Simulation summary

KMo(BO3)2 (R-3, #148) by r2SCAN+U => m_e* 2.10 m0
InNbB2O6 (Pmn21, #31) by DFT-r2SCAN => m_e* 0.86 m0
potassium lanthanum hafnium selenide K3La3HfSe8 (R-3m, #166) by r2SCAN+rVV10 => m_e* 0.68 m0
N2S3Cl2 (chlorothiodithiazyl chloride) (P21, #4) by r2SCAN+rVV10 => m_e* 1.60 m0